Within r2SCAN+rVV10, K₅CuAs₂ in R3̄m is found to have a dNN(Cu–As) of 2.30 Å, a dNN(K–As) of 3.34 Å, a dNN(K–Cu) of 3.35 Å and a nearest-neighbour spacing d(K–K) of 3.51 Å.

Within DFT-r2SCAN, ZnBeO₂ in I4̄2d is found to have a dNN(Be–O) of 1.66 Å and a dNN(Zn–O) of 1.97 Å.

Within DFT-r2SCAN, Ag₄Al₃ in Immm is found to have a dNN(Ag–Al) of 2.73 Å.

Within DFT-r2SCAN, Sc₂Pd₃Cu₄ in C2/m is found to have a nearest-neighbour spacing d(Cu–Cu) of 2.64 Å and a dNN(Sc–Pd) of 2.66 Å.

Within DFT-r2SCAN, Mo₁₂NiSi₃ in Pmmm is found to have a nearest-neighbour spacing d(Mo–Mo) of 2.41 Å, a dNN(Mo–Ni) of 2.72 Å and a dNN(Mo–Si) of 2.72 Å.

Rb₅PuO₄ in P1̄ was studied in r2SCAN+rVV10, where its dNN(Pu–O) equals 2.12 Å and its dNN(Rb–O) equals 2.64 Å.

Within DFT-r2SCAN, SrPd₆Ge₄ in P6̄m2 is found to have a dNN(Pd–Ge) of 2.51 Å and a dNN(Sr–Ge) of 3.18 Å.

Within DFT-r2SCAN, FrTe₂O₆ in R3̄m is found to have a dNN(Te–O) of 1.90 Å and a dNN(Fr–O) of 3.22 Å.